r²SCAN+rVV10 predicts that K2BaHgBi2 (space group Pmc21) has a field gradient Vzz (Ba) of 3.96 ×10²¹ V/m², a field gradient's asymmetry (Ba) of 0.07, a quadrupole coupling size (Ba) of 22.6 MHz and a highest NQR line (Ba) of 11.3 MHz.

r²SCAN+rVV10 with HSE06 band edges predicts that substitutional aluminum on the magnesium site in Er2MgSe4 spinel (under the most favorable growth conditions for the defect) has a formation energy with Fermi level at valence band top (charge +1) of -1.37 eV and a formation energy with Fermi level at valence band top (charge 0) of 0.78 eV.

PBEsol gives tetragonal LaAu2Si2 (space group #129) an elastic constant C33 of 180.2 GPa, an elastic constant C44 of 55.53 GPa, a Poisson's ratio (Hill average) of 0.335, a longitudinal speed of sound in a polycrystal of 4.232 km/s, a transverse speed of sound in a polycrystal of 2.108 km/s and an elastic Debye temperature of 262.8 K.

r²SCAN with the gap of HSE06, with independent particles predicts that rhombohedral NaLiYScSeS3 (space group #160) has a film's extinction coefficient k at 193 nm of 1.19 and a film's refractive index n at 193 nm of 2.23.

r2SCAN gives ZnSe (zinc monoselenide) ([110], [001] shear strain component = +2.25%) an energy relative to the unstrained cell of 1.485 meV/atom and a shear stress of 0.928 GPa.

r2SCAN gives Ba3YIn4 (space group P4/mmm) an elastic constant (C11) of 37.6 GPa, an elastic constant (C12) of 26.1 GPa, an elastic constant (C13) of 27.0 GPa, an elastic constant (C33) of 43.4 GPa, an elastic constant (C44) of 25.8 GPa and an elastic constant (C66) of 30.5 GPa.

MACE-MPA-0 (machine-learned potential) gives trigonal CsLaCdCl6 (space group #149) an energy of formation of -2.03 eV per atom.

r²SCAN+U gives the (10-12) surface of 4H-SrMnO3 (space group P63/mmc) (ending in half a plane of O over Mn) a filled surface states above valence top of 0.25 eV, an empty surface states below conduction bottom of 0.45 eV and a tensile surface stress averaged over directions of 0.8 N/m.

r²SCAN+U gives perovskite GdVO3 a Curie temperature of 48 K, a mean field temperature of 69 K, a Curie Weiss temperature of -37 K, a magnon bandwidth of 31 meV, a spin wave stiffness of 22 meV Å² and an exchange stiffness of 0.76 pJ/m. In experiments on it, the Curie-Weiss temperature is -5 K (Gd sublattice, fitted below the V ordering temperature).

HSE06+D3(BJ) gives orthorhombic C16H8O3 (space group #19) a calculated smallest direct gap of 3.768 eV.

r²SCAN+rVV10 gives rhombohedral BiAs3 (space group #166) a states at Fermi level with spin-orbit coupling of 0.11 per eV per atom.

r²SCAN+rVV10 gives the (001) surface of monoclinic EuHfF7 (space group #4) a surface ionization energy of 9.46 eV.

r²SCAN+rVV10 predicts that a-Al2O3–HfO2–Y2O3–Sc2O3 (37 mol% Al2O3, 42.5 mol% HfO2, 15.7 mol% Y2O3, 4.7 mol% Sc2O3) (remark: a learned potential made the glass) has a density of 5.581 g/cm³, a Young's modulus of 140.656 GPa, a mean coordination of the cations of 5.474, a mean bond length of 2.039 Å and a formation energy of -3.541 eV/atom.

HISS gives the (110) surface of tetragonal Ba5AgZn4 (space group #123) (film thickness 8.5 Å) a density of states within about 0.2 eV of the Fermi level of 0.804 states/eV per atom.

HSE06 + SOC predicts that the AlAs/Al0.25Ga0.75As interface, coherently strained to (110)-oriented GaAs has an electron barrier from the first layer into the second of 0.091 eV, a hole barrier from the first layer into the second of -0.436 eV, a calculated first layer's gap of 1.969 eV and a calculated second layer's gap of 1.624 eV.

r²SCAN shifted to the HSE06 gap gives RbLuZnO3 (space group Cmcm) a refractive index at 589 nm (along a) of 1.85, a refractive index at 589 nm (along b) of 1.77 and a refractive index at 589 nm (along c) of 1.86.

r²SCAN+rVV10 gives orthorhombic NaHgReO4 (space group #63) a field gradient Vzz (Na) of -1.08 ×10²¹ V/m², a field gradient's asymmetry (Na) of 0.97, a quadrupole coupling size (Na) of 2.72 MHz, a highest NQR line (Na) of 1.56 MHz, a field gradient Vzz (Re) of 7.50 ×10²¹ V/m² and a field gradient's asymmetry (Re) of 0.86.

r²SCAN+rVV10 with HSE06 band edges predicts that the antifluorite Ir2P (100)/orthorhombic In4Se3 (100) contact (remark: this method failed a lab check: a barrier's change between two metals on one substrate) has an electron barrier of -0.204 eV and a hole barrier of 0.828 eV.

r2SCAN gives hexagonal BaCu(CO3)F2 (space group #176) a site moments (Cu) of 0.73 μB, a site moments (O) of 0.03 μB and a site moments (F) of 0.07 μB.

r2SCAN predicts that monoclinic Tl2Ni2US4 (space group #12) has a spin polarisation at Fermi level of -94 %.

r²SCAN with HSE06 band edges predicts that HfNi2Ga on c-BN(110) (remark: this method failed its lab check) has an electron barrier of 2.88 eV and a hole barrier of 2.90 eV.

r²SCAN+rVV10 gives a-In2O3–ZnO–Ga2O3–SiO2 (52.4 mol% In2O3, 29 mol% ZnO, 8.9 mol% Ga2O3, 9.7 mol% SiO2) (remark: a learned potential made the glass) a Cahill-Pohl minimum thermal conductivity at 300 K of 0.92 W/(m K), a Cahill-Pohl minimum thermal conductivity at high temperature of 1.0 W/(m K), a longitudinal speed of sound of 5.07 km/s and a transverse speed of sound of 2.49 km/s.

r²SCAN + SOC predicts that n-type carriers in orthorhombic BaVN2 (space group #64) (remark: The undoped crystal's own electrons and holes change the coefficient by 10 μV/K or more up to 10¹⁸ per cm³ at 300 K, up to 10²⁰ at 600 K and up to 10²¹ at 900 K, and the second set's often at heavier doping and lower temperature too. Those values hang on the gap, and on giving electrons and holes the same relaxation time. r2SCAN usually makes a gap too narrow) has a Seebeck coefficient at 900 K (doping 1e+18 per cm³) of -114 μV/K, a Seebeck coefficient at 900 K (doping 1e+19 per cm³) of -121 μV/K, a Seebeck coefficient at 900 K (doping 1e+20 per cm³) of -181 μV/K and a Seebeck coefficient at 900 K (doping 1e+21 per cm³) of -217 μV/K.

PBEsol+DMFT gives tetragonal MnPt5Fe2 (space group #139) (remark: not the ground state) a largest lasting moment of a d shell in the paramagnet of 4.033 μB and a largest instantaneous moment of a d shell of 4.126 μB.